pyrophanite (MnTiO3) (R-3); r2SCAN+D3 (remark: D3 may have made this false); lattice parameter a: 5.136 Å; c: 14.277 Å; vs experiment: a = 5.155, c = 14.18 Å (pyrophanite, ilmenite type, 298 K, X-ray diffraction)
tetragonal Sc4SbTe4 (I4/m), cell parameters taken from Sc4AsTe4; PBEsol; mean density of states in a window of roughly ±0.2 eV centred on EF: 0.296 states/eV per atom
triclinic KLi2ReBr8 (P-1); r2SCAN+rVV10; Re-site μ_spin magnitude (incl. SOC): 1.89 Bohr magnetons
tetragonal Ag5Zn4Ga (P4/mmm); r2SCAN; bulk modulus B: 102 GPa
CuIr2O6 (P321); r2SCAN; magnetization: 0.30 T; spin polarization at EF: 31 %
BaCa2Al2O6 (P21/c), no spin; r2SCAN; ρ_calc: 3.84 g/cm³; cohesive energy (E_coh): 5.91 eV per atom
monoclinic MnScO3 (P21/c); HSE06; max. abs. magnetic moment per Mn atom (within atomic spheres): 3.33 Bohr magnetons; vs experiment: MnScO3 (hexagonal, P63cm): ordered moment 4 μB (for Mn, 4.2 K, approximate)
rhombohedral V2MoRh9 (R3m); r2SCAN; Fermi-level DOS projected onto V 3d orbitals (per eV per V atom): 0.50; Fermi-level DOS projected onto Mo 4d orbitals (per eV per Mo atom): 0.46; Fermi-level DOS projected onto Rh 4d orbitals (per eV per Rh atom): 0.58
monoclinic Nb5VRu4 (C2/m); r2SCAN; largest on-site spin moment (sphere-integrated): 1.29 Bohr magnetons
CuIn3 (P21/m); r2SCAN; ΔHf: 0.02 eV per atom
trigonal CdMg5SSe5 (P3m1); PET-MAD-S 1.6 (machine-learned potential); bulk modulus B: 49 GPa
orthorhombic Sc2HfIr3 (Cmmm); r2SCAN; Fermi-level DOS projected onto Sc 3d orbitals (per eV per Sc atom): 0.24; Fermi-level DOS projected onto Hf 5d orbitals (per eV per Hf atom): 0.25; Fermi-level DOS projected onto Ir 5d orbitals (per eV per Ir atom): 0.22
monoclinic Y2O2(O2) (C2/m), (010) face, outermost layer YO2, subsurface YO2, from the bulk band edges; HSE06; VBM depth below vacuum: 5.60 eV
orthorhombic Rb3IrO2 (Pnnm); r2SCAN+rVV10; conduction-band density-of-states effective mass: 13 m_0; Nc at 300 K: 1.2e+21 cm^-3; splitting between the lowest CB and the next like-spin CB: 0.00 eV; density of states effective mass of holes: 27 m_0; valence-band effective DOS at 300 K: 3.5e+21 cm^-3; separation of the two highest valence bands in the VBM spin channel: 0.00 eV
monoclinic FrLiPbS2 (C2/m); HSE06; calculated smallest direct gap: 2.52 eV; calculated SOC-corrected band gap: 2.29 eV; calculated lowest direct bandgap including spin-orbit interaction: 2.33 eV
hexagonal ScPO4 (P63mc); r2SCAN; conduction-band density-of-states effective mass: 8.3 m_0; Nc at 300 K: 6e+20 cm^-3; energy difference between the first and second conduction bands: 0.08 eV; effective mass of a hole (m*h): 2.9 m_0; density of states effective mass of holes: 13 m_0; valence-band effective DOS at 300 K: 1.1e+21 cm^-3
WFeCo6 (P4/mmm); PBEsol (remark: not the ground state); ΔHf: 0.01 eV per atom
orthorhombic LuNi (Pnma); BLYP; lattice parameter a: 7.021 Å; lattice parameter b: 4.127 Å; c: 5.390 Å
monoclinic YGaI4 (C2/m), isolated sheet, thickness 1 layer; rVV10; cleaving energy: 0.24 J m⁻²
Co4NiPt5 (P4/mmm); r2SCAN; Co-site μ_spin magnitude (incl. SOC): 2.19 Bohr magnetons; Ni-site μ_spin magnitude (incl. SOC): 0.92 Bohr magnetons; Pt-site μ_spin magnitude (incl. SOC): 0.39 Bohr magnetons; spin contribution to the total magnetic moment with SOC: 10.98 μB per formula unit
In2GeSe (I-42d), Tb on In's site; r2SCAN+rVV10 with HSE06 band edges (remark: further charges may be stable; 4f levels left out); (2+/0) CTL above the VBM: 0.02 eV; (2+/0) CTL below the CBM: 0.47 eV
AlAs (110) on top of BaSnO3 (100), lattice match 2; r2SCAN+rVV10; ideal work of separation: 1.56 J m⁻²; smallest cross-interface atomic separation: 1.79 Å; interface dipole (ID): 1.42 eV
orthorhombic La4Pd3Al (Pmm2); r2SCAN; n(Al 3p) per atom summed over filled states: 2.0; DOS-weighted average of E − EF over occupied Al 3p states: -1.58 eV
monoclinic BaGd2Cl8 (C2/m), gadolinium-155 Mössbauer spectra; r2SCAN+rVV10; Gd isomer shift relative to the SmPd3 source: 0.61 mm/s; Gd quadrupole interaction eQV_zz: 3.27 mm/s; gadolinium electric field gradient (Vzz): 7.44 ×10²¹ V/m²; Gd-site field-gradient asymmetry parameter: 0.11